First-principles data

formula  space group  theory  result
L12 Ni3Co  Pm-3m  LAK  cell volume (Z = 1) 44.83 Å³; volume per atom 11.21 Å³
Ca2TiGeO6  P21/c, monoclinic  r²SCAN  cell volume (20 atoms) 215.0 Å³
C2H6N10O2  P-1, triclinic  r²SCAN+D4  cell volume 175.2 Å³; number of formula units Z 1
TlAg2SrTe4  I4mm, tetragonal  r²SCAN+rVV10  cell volume 467.4 Å³; number of atoms in the cell 16
Co2Ga2Se5  P-3m1, trigonal  r²SCAN+rVV10  cell volume (9 atoms) 184.1 Å³; volume per atom 20.46 Å³
Co2NiPd5  P2/m  EAM (force field)  cell volume (8 atoms) 108.9 Å³; volume per atom 13.62 Å³
T′-Pr2CuO4  I4/mmm  PET-OMat-S (machine-learned potential)  cell volume (Z = 2) 199.1 Å³
LiAg3O2  Ibam, orthorhombic  HSE06  cell volume (Z = 4) 342.2 Å³
LaInAs  I41md, tetragonal  PET-OMat-S (machine-learned potential)  cell volume 342.1 Å³; number of formula units Z 4
ThCoAl4  Cmcm, orthorhombic  r²SCAN  cell volume (24 atoms) 428.8 Å³
MnIrO4  Cmmm  r²SCAN  cell volume (12 atoms) 120.6 Å³
Zr5RuCo4  P4/mmm  MACE-MPA-0 (machine-learned potential)  cell volume 165.6 Å³; number of formula units Z 1; volume per atom 16.56 Å³
Sc4TeS2  Cmcm  r²SCAN  cell volume 570.6 Å³; number of atoms in the cell 28
CaMgPdGe2  I-4m2, tetragonal  r²SCAN  cell volume (Z = 2) 195.3 Å³; volume per atom 19.53 Å³
Y2RhSi  Amm2, orthorhombic  PBEsol  cell volume (8 atoms) 169.5 Å³; volume per atom 21.19 Å³
CdSnAs2  Cm  PET-MAD-S 1.6 (machine-learned potential)  cell volume 228.6 Å³; number of formula units Z 2
Hf3TaC4  Pm-3m, cubic  PBEsol  cell volume 94.82 Å³; number of atoms in the cell 8; volume per atom 11.85 Å³
FeMo3B4  Pm, monoclinic  PBEsol  cell volume 77.43 Å³; number of atoms in the cell 8
NiAu  P4/mmm, tetragonal  PBEsol  cell volume (Z = 1) 27.32 Å³
LiCuBr2  P-4m2, tetragonal  PET-MAD-S 1.6+D3(BJ) (machine-learned potential)  cell volume 89.16 Å³; number of atoms in the cell 4
fluorite-type scandium dihydride  Fm-3m, cubic  PET-OMat-S (machine-learned potential)  cell volume 109.3 Å³; number of atoms in the cell 12
Ir2Cu  I4/mmm, tetragonal  MACE-MPA-0 (machine-learned potential)  cell volume 82.73 Å³; number of formula units Z 2
Zr2WTi3  R-3m, rhombohedral  r²SCAN+rVV10+SOC  cell volume (hexagonal axes) 338.5 Å³; number of atoms in the cell 18; volume per atom 18.81 Å³
Ru3Pd2Ge2Si3  Cmmm, orthorhombic  MACE-MPA-0 (machine-learned potential)  cell volume 273.6 Å³; number of atoms in the cell 20; volume per atom 13.68 Å³
FrInO2  I-42d, tetragonal  r²SCAN  cell volume (Z = 4) 350.2 Å³
PdIn10S10  Pbam, orthorhombic  r²SCAN+rVV10  cell volume (Z = 2) 1004 Å³
Ti2InB2  Cmmm, orthorhombic  PBEsol  cell volume 123.1 Å³; number of atoms in the cell 10; volume per atom 12.31 Å³
Na6AsPO8  P23, cubic  SevenNet-0 (machine-learned potential)  cell volume 223.7 Å³; number of atoms in the cell 16; volume per atom 13.98 Å³
Tl4Sr5O7  P21/m, monoclinic  r²SCAN  cell volume 641.3 Å³; number of atoms in the cell 32
La3SiBr3  I4132, cubic  r²SCAN  cell volume 1852 Å³; number of atoms in the cell 56; volume per atom 33.07 Å³
Fe5Co3  Im-3m, cubic  PBE  cell volume (Z = 2) 184.5 Å³
2H-SiGe  -  rev-vdW-DF2  cell volume 88.25 Å³; number of formula units Z 2; volume per atom 22.06 Å³